[LDA] AuAlO2 [P4/mmm]: unit cell volume = 47.76 Å³, number of formula units Z = 1, volume per atom = 11.94 Å³
[r²SCAN] Ba2Pt6SiAs [R-3m]: unit cell volume (hexagonal axes, Z = 3) = 638.4 Å³
[MACE-MPA-0 (machine-learned potential)] hcp nickel [P63/mmc, #194]: unit cell volume = 21.79 Å³, number of atoms in the cell = 2, volume per atom = 10.90 Å³
[PBE] CsFe2In9 [Cmmm, #65]: cell volume = 612.0 Å³, number of atoms in the cell = 24